Ba3CaZn2N4 in Amm2; DFT-LDA; volume of the conventional unit cell 397.1 Å³; number of atoms in the cell 20
AgCoCrS3 in R3m; r²SCAN; cell volume (hexagonal axes) 344.3 Å³; number of formula units Z 3
ordered Sn0.5Si0.5Se2 in F-43m; r²SCAN; conventional cell volume 1430 Å³; number of atoms in the cell 24
Zr3Ga in Pmmn; PET-OMAD-S (machine-learned potential); cell volume 161.0 Å³; number of formula units Z 2; volume per atom 20.13 Å³
beta-LiPb in Pm-3m; GGA-PBEsol; cell volume (Z = 1) 43.04 Å³; volume per atom 21.52 Å³
ordered In1.5Al0.5O3 in R3; GGA-PBEsol; volume of the conventional unit cell (hexagonal axes, 30 atoms) 347.0 Å³
Ga4AsSb3 in Amm2; PET-OMAD-S (machine-learned potential); conventional cell volume (16 atoms) 432.0 Å³
cubic perovskite KPbBr3 in Pm-3m; GGA-PBEsol; unit cell volume 201.3 Å³; number of atoms in the cell 5
CaSiO3 in Cmcm; B3LYP; cell volume 190.9 Å³; number of formula units Z 4
GdI3 in C2/m; r2SCAN+rVV10; cell volume V 694.2 Å³; number of formula units Z 4
NiAl4 in R-3m; GGA-PBE; unit cell volume (hexagonal axes) 224.2 Å³; number of atoms in the cell 15
In2B3N5 in Imm2; GGA-PBEsol; unit-cell volume (Z = 2) 178.1 Å³
BaCrSb2 in I4/mmm; GGA-PBEsol; volume of the conventional unit cell 460.2 Å³; number of formula units Z 4; volume per atom 28.76 Å³
TlCuS in P4/nmm; vdW-DF-C09; unit cell volume (Z = 2) 121.8 Å³; volume per atom 20.30 Å³
PdCu2 in C2/m; MACE-MPA-0 (machine-learned potential); unit cell volume 158.8 Å³; number of atoms in the cell 12
SrBrI in P3m1; DFT-LDA; unit-cell volume (3 atoms) 113.2 Å³
NbW in Cmmm; optB88-vdW; cell volume (4 atoms) 68.07 Å³; volume per atom 17.02 Å³
NiAs-type MoN in P63/mmc; GGA-PBE; unit-cell volume (Z = 2) 40.15 Å³
Zr5Te6 in P63/mmc; r2SCAN+rVV10; unit-cell volume 563.4 Å³; number of formula units Z 2
Hf3Si5 in Cmcm; r²SCAN; cell volume V (Z = 4) 524.2 Å³; volume per atom 16.38 Å³
B1 SrS; r²SCAN; cell volume 220.9 Å³; number of formula units Z 4
SiGe3S6Se2 in P1; optB88-vdW (remark: doubtful: it relaxed to a cell whose proportions differ from the given one's by over 8%); unit-cell volume 311.6 Å³; number of formula units Z 1; volume per atom 25.97 Å³
LaBN2 in Cmc21; r2SCAN+rVV10; volume of the conventional unit cell (Z = 4) 213.1 Å³
SrCaAl2Si2O8F2 in C2; r²SCAN; unit cell volume 354.8 Å³; number of formula units Z 2
SrHI3O9 in P21/c; r2SCAN+rVV10; cell volume 808.6 Å³; number of formula units Z 4
CsLu2CuTeSe3 in Cmc21; r2SCAN+rVV10; unit cell volume (Z = 4) 869.8 Å³
FeRuCo16 in C2/m; r²SCAN; unit-cell volume 400.2 Å³; number of atoms in the cell 36; volume per atom 11.12 Å³
AuVO3 in R-3; PET-MAD-S 1.6 (machine-learned potential); unit cell volume (hexagonal axes) 365.7 Å³; number of formula units Z 6
CoPt in Pm-3m; LAK; unit-cell volume (Z = 1) 29.02 Å³; volume per atom 14.51 Å³
Hf6Ta2Si2GeC in C2; PET-MAD-S 1.6 (machine-learned potential); unit cell volume (24 atoms) 408.4 Å³
La2Ti2O7 in C2/m; r²SCAN; unit cell volume (Z = 2) 363.1 Å³
InGa2AlS6 in Cm; GGA-PBEsol; unit cell volume 395.1 Å³; number of formula units Z 2